Ga<sub>3</sub>In<sub>3</sub>SSe<sub>5</sub> (Cm) by rVV10 → unit cell volume 665.1 Å³, number of formula units Z 2
BaBiHMg (P3m1) by r2SCAN-L → cell volume 106.5 Å³, number of formula units Z 1
AsHg<sub>2</sub>I<sub>2</sub> (P-1) by rVV10 → unit cell volume 343.0 Å³, number of formula units Z 2, volume per atom 34.30 Å³
Zn16SnSi7O32 (I-4) by r2SCANh → volume of the conventional unit cell (112 atoms) 1286 Å³
AgLa<sub>2</sub>Si<sub>3</sub> (P-6m2) by PBEsol → unit cell volume 131.7 Å³, number of formula units Z 1
Mo<sub>2</sub>NiRu (P4/mmm) by rMS-RPBEl → cell volume V 54.82 Å³, number of atoms in the cell 4, volume per atom 13.71 Å³
CsRb5BaBi4Zr4O18 (P2/m) by r2SCAN → unit cell volume 640.5 Å³, number of formula units Z 1
CuIn5 (P4/mmm) by HSE06 → unit cell volume (6 atoms) 141.8 Å³
SrFe2O3(OH)2·9H2O (P-1) by r2SCAN+rVV10 → unit-cell volume (74 atoms) 626.8 Å³, volume per atom 8.470 Å³
AuO<sub>8</sub>P<sub>2</sub>Ru (P-1) by r2SCAN → unit cell volume 153.4 Å³, number of formula units Z 1
SrPbTi2O6 (P4/mmm) by PBE → conventional cell volume 123.4 Å³, number of formula units Z 1
hexagonal BiNa<sub>3</sub> (P6<sub>3</sub>/mmc) by r2SCAN+rVV10 → cell volume V 242.2 Å³, number of formula units Z 2